Simulation summary

Q: What does DFT-r2SCAN give for lithium scandium plutonium selenide (Li3Sc2PuSe6) (space group C2/m, monoclinic)?
A: The magnitude of the Pu spin magnetic moment with spin-orbit coupling is 4.59 μ_B.

Q: What does DFT-r2SCAN give for substitutional vanadium on the Hf site in HfSiO4 glass (mean over sites, Fermi level at the valence band's top, against bcc V and hcp Hf) (remark: the same calculation in HSE06 failed its lab check; a learned potential made the glass)?
A: The ΔEf (charge state +1) is 2.09 eV, the ΔEf (charge state 0) is 3.59 eV, the ΔEf (charge state -1) is 6.25 eV and the ΔEf (charge state -2) is 10.49 eV.

Q: What does DFT-r2SCAN give for GeSi7 (space group P-43m, cubic)?
A: The averaged Ge self-IFC is 208 N/m and the averaged Si self-IFC is 218 N/m.

Q: What does r2SCAN + SOC give for Na2Cr2TiS6 (space group C2/m)?
A: The magnetocrystalline anisotropy constant is 0.029 MJ/m³ and the magnetocrystalline energy is 0.019 meV per magnetic atom.

Q: What does DFT-r2SCAN give for Ni4Ge3As9 (space group Cm)?
A: The nickel 3d density of states at the Fermi energy per eV per nickel atom is 0.37, the germanium 4s density of states at the Fermi energy per eV per germanium atom is 0.019, the germanium 4p density of states at the Fermi energy per eV per germanium atom is 0.15, the arsenic 4s density of states at the Fermi energy per eV per arsenic atom is 0.053 and the arsenic 4p density of states at the Fermi energy per eV per arsenic atom is 0.17.

Q: What does r2SCAN+rVV10 give for germanium-tellurium-selenium glass (17 at.% Ge, 45 at.% Te and 38 at.% Se) (remark: a learned potential made the glass)?
A: The dens. is 4.963 g/cm³, the modulus of elasticity is 17.121 GPa, the ⟨CN⟩ is 2.407, the average bond length is 2.553 Å and the ΔE_form is -0.037 eV/atom.

Q: What does SCAN+rVV10 give for SrPtPb intermetallic (space group P-6m2, hexagonal)?
A: The DOS near EF (about ±0.2 eV) is 0.520 states/eV per atom and the mean magnitude of the group velocity on the Fermi surface is 6.366 10⁵ m/s.

Task: estimate the DFT-r2SCAN result for Mg3FeGeO6(10-1) surface (space group C2, monoclinic).
Answer: surface energy γ 1.08 J m⁻²

Q: What does DFT-r2SCAN give for Ta4Ru5Zn intermetallic (space group P4/mmm, tetragonal)?
A: The mean atoms-in-molecules (AIM) basin volume for Ta is 13.1 Å3, the mean atoms-in-molecules (AIM) basin volume for Ru is 17.8 Å3 and the mean atoms-in-molecules (AIM) basin volume for Zn is 11.7 Å3.

Task: estimate the DFT-r2SCAN result for CrGa3 intermetallic (space group P4_2/mnm, tetragonal).
Answer: mh (∥ ab) 0.60 m₀ and c-axis hole effective mass 1.2 m₀

Task: estimate the DFT-r2SCAN result for Ca2Ni5Si4 (space group Fmmm).
Answer: plasma frequency 3.50 eV, √⟨v_F²⟩ 3.40 ×10⁵ m/s, product of resistivity and mean free path 14.7 ×10⁻¹⁶ Ω m², smallest intraband plasma frequency 3.09 eV, ωp,max 3.97 eV and product of resistivity and electron mean free path along the most favourable axis 12.5 ×10⁻¹⁶ Ω m²

Q: What does r2SCAN+rVV10 give for Sb2TeSe2 (space group R-3m)?
A: The G is 21.1 GPa, the modulus of elasticity is 52.4 GPa, the Poisson's ratio is 0.24, the crystallographic density Dx is 6.07 g/cm³, the hydrostatic bulk modulus is 30.9 GPa and the universal anisotropic index is 1.4.